Calculated properties

With r2SCAN+rVV10, we obtain for K3La3HfTe8 (R-3m) an energy above the ground-state hull of 45 meV/atom, a cohesive energy Ec of 4.36 eV atom⁻¹, a mass per unit volume of 4.87 g/cm^3 and a formation energy E_f calculated with spin–orbit coupling (SOC) of -1.541 eV atom⁻¹. With r2SCAN+rVV10, we obtain for KNa2TlI4 (P2/m) an energy above the ground-state hull of 14 meV/atom, a cohesive energy Ec of 2.75 eV atom⁻¹, a mass per unit volume of 4.41 g/cm^3 and a formation energy E_f calculated with spin–orbit coupling (SOC) of -1.295 eV atom⁻¹. Calculations on beta-YbBO3 with r²SCAN yield an energy above the ground-state hull of 35 meV/atom, a cohesive energy Ec of 6.46 eV atom⁻¹, a mass per unit volume of 6.75 g/cm^3 and a formation energy E_f calculated with spin–orbit coupling (SOC) of -3.139 eV atom⁻¹. Calculations on ZnNiGe2O6 (C2/c) with r2SCAN+U yield an energy above the ground-state hull of 46 meV/atom and a mass per unit volume of 5.54 g/cm^3.